{"compound": "α-YAl3", "method": "vdW-DF-cx", "volume per atom [Å^3/atom]": 19.4}
{"compound": "Rh4Ga3Ge", "space_group": "#123", "method": "DFT-PBEsol", "lowest zone-center optical phonon frequency (negative if imaginary) [cm-1]": 61.22}
{"compound": "SrTa2O6", "space_group": "#12", "system": "+1% biaxial strain parallel to (100)", "method": "DFT-r2SCAN", "total energy per atom referenced to zero strain [meV atom⁻¹]": 1.604, "⟨σ∥⟩ (tension positive) [GPa]": 1.983}
{"compound": "MoSi2O6", "space_group": "#15", "method": "r2SCAN+U", "Δa/a0 in percent at a ΔV/V0 of 1%": 0.36, "percent change in lattice parameter b per 1% change in volume": 0.32, "percent change in lattice parameter c per 1% change in volume": 0.29}